When H1 P1 Pa1 Ru1 (No. 129) is calculated with r2SCAN, the calculated band-gap energy is 0.0 eV.

We ran r2SCAN on Bi6 Ir1 O12 (No. 148) and found that its bulk modulus B_0 is 128 GPa.

When I1 P1 Sr2 (No. 166) is calculated with HSE06, the calculated band-gap energy is 2.4 eV.

When a vacancy on the Mg sublattice in Bi1 Mg2 O6 P1 (No. 62) (4c (0.41, 0.25, 0.8)) is calculated with r2SCAN with HSE06 band edges (remark: further charges may be stable), the emission linewidth at room temperature for electron capture by the -1 charge state is 0.65 eV.

When valence-band holes in C18H12N6O4Zn (No. 5) is calculated with r2SCAN + spin-orbit coupling (remark: The holes are so heavy that they may hop rather than move in bands, which the calculation assumes), the Seebeck coefficient S at T = 600 K and doping concentration 1e+18 cm⁻³ is 784 μV/K, the Seebeck coefficient S at T = 600 K and doping concentration 1e+19 cm⁻³ is 586 μV/K, the Seebeck coefficient S at T = 600 K and doping concentration 1e+20 cm⁻³ is 389 μV/K and the Seebeck coefficient S at T = 600 K and doping concentration 1e+21 cm⁻³ is 199 μV/K.

We ran r2SCAN on K2 O6 Pu1 Sr2 (No. 12) and found that its m*_DOS (electrons) is 7.7 m0, its N_C (300 K) is 5.4e+20 cm⁻³, its gap to the next-higher conduction band in the same spin channel is 0.00 eV, its separation between E_c↑ and E_c↓ is 0.64 eV, its effective mass of holes is 19 m0 and its density-of-states mass m_d* for holes is 11 m0.

We ran r2SCAN+U on Cr1 Mn3 O6 (No. 148) (temperature: 600 K) and found that its cubic force at classical thermal amplitudes (% of harmonic) is 20, its percentage share of four-phonon interactions in the scattering of heat-conducting phonons is 13 and its 100 × κ_C/(κ_P + κ_C) is 24.

We ran r2SCAN on Ge3 V1 Y1 (No. 194) and found that its EFG tensor eigenvalue V_zz for Ge is 2.79 ×10²¹ V/m², its η of the EFG at Ge is 0.10, its magnitude of the Ge quadrupole coupling constant is 13.2 MHz and its highest nuclear quadrupole resonance frequency of germanium is 2.20 MHz.

We ran r2SCAN+rVV10 on As1 Ba2 Bi2 In2 (No. 12) and found that its EFG tensor eigenvalue V_zz for As is 19.9 ×10²¹ V/m², its η of the EFG at As is 0.05, its magnitude of the As quadrupole coupling constant is 150 MHz and its highest nuclear quadrupole resonance frequency of arsenic is 74.9 MHz.

We ran PBEsol + spin-orbit coupling on alpha-tungsten diphosphide and found that its ω_p is 2.7 eV, its Fermi-surface rms of the electron group velocity is 0.40 ×10⁶ m/s, its DOS at E_F summed over both spin channels is 0.24 per eV per atom, its electron-phonon coupling strength is 0.32, its electron-phonon coupling parameter for transport is 0.33 and its phonon energy ħω where cumulative λ_tr(ω) reaches λ_tr/2 is 26 meV.

When Mg2 Zn6 Zr1 (No. 191) is calculated with SevenNet-l3i5 (machine-learned potential), the lowest optical phonon frequency at Γ (imaginary shown as negative) is 63.71 1/cm.

We ran r2SCAN on Au6 Pd6 Y1 (No. 71) and found that its Y 4d projected DOS at the Fermi level (states/eV per Y atom) is 0.31, its Pd 4d projected DOS at the Fermi level (states/eV per Pd atom) is 0.53 and its Au 5d projected DOS at the Fermi level (states/eV per Au atom) is 0.099.

We ran r2SCAN+rVV10 on P6/mmm SrPd5(0001) on Fd-3m ScNi2(111) and found that its ideal work of separation is 4.59 J m⁻², its shortest nearest-neighbor distance across the interface is 2.46 Å and its work function difference (SrPd5 minus ScNi2) is 1.25 eV.

We ran r2SCAN on Ca1 Ge1 Te2 (No. 6) and found that its index of refraction (polarization at polar angle 12° from z, azimuth 180° from x) is 3.167, its index of refraction (polarization at polar angle 78° from z, azimuth 0° from x) is 3.479 and its n (E ∥ b) is 3.975.

When Rb5Np2Cl12 (P-1) is calculated with r2SCAN+U, the density of electronic states at ε_F is 0.45 per eV per atom.

We ran r2SCAN+rVV10 on As1 K1 Zn1 (No. 194) (temperature: 600 K) and found that its median mean free path Λ of thermal energy carriers is 12 nm, its median phonon group velocity (heat-carrying modes) is 2.6 km s⁻¹ and its median phonon lifetime (heat-carrying modes) is 4.0 ps.

When Ba5 In4 Mg4 (No. 2) is calculated with HSE06, the density of states within about 0.4 eV of the Fermi energy is 0.699 states/eV per atom.

We ran r2SCAN on In1 S1 Ti2 (No. 160) and found that its L* value is 78, its a* is -1, its CIE b* is 3 and its chroma in the CIE L*a*b* colour space is 3.

We ran Boltzmann equation in r2SCAN on O3 Ra1 Sr2 (No. 164) and found that its proportion of κ_L due to wave-like phonon tunnelling at room temperature (Boltzmann equation, r2SCAN) is 9.37 %, its κ_ph anisotropy (most conductive over least conductive direction) at room temperature in r2SCAN is 1.22, its lowest directional κ_L at room temperature (r2SCAN) is 2.40 W m-1 K-1, its average frequency-normalised phonon broadening at room temperature at the r2SCAN level is 5.1 % and its average κ_L at room temperature (BTE, r2SCAN) is 2.76 W m-1 K-1.

When C3 Ge1 Si3 (No. 160) (at 2.5 GPa) is calculated with SevenNet-0 (machine-learned potential), the volume is 11 Å³ per atom.

We ran r2SCAN on Cu2 Hf2 O5 (No. 2) and found that its volume is 13 Å³ per atom.

When MgNi2Al (P4/mmm) is calculated with r2SCAN, the G-modulus is 54.0 GPa, the Young's modulus is 141 GPa, the Poisson's ratio (μ) is 0.31, the density is 5.50 g cm⁻³, the bulk modulus B is 124 GPa and the A_U is 3.8.

We ran r2SCAN+rVV10 on (H3O)Cl·H2O (No. 14) and found that its band gap pressure coefficient is 130 meV/GPa, its calculated V(dE_g/dV) is -2.51 eV, its calculated change in the smallest direct energy gap per unit volumetric strain is -2.51 eV and its bulk modulus B is 19.3 GPa.

We ran r2SCAN on Al4 Ni15 Sc1 (No. 123) and found that its Bader partial charge averaged over Sc sites is 1.49 e, its Bader partial charge averaged over Ni sites is -0.64 e and its Bader partial charge averaged over Al sites is 2.03 e.